RbFe2In9 (space group Cmmm)
functional: GGA-PBE
unit cell volume: 603.1 Å³
number of atoms in the cell: 24